Formula; Space group; System; Theory; Electronic density of states near the Fermi level (within about 0.2 eV) [states/eV per atom]
La2Ni2Ga; Cmmm; (100) surface, 3.9 Å film; DFT (PBEsol); 0.876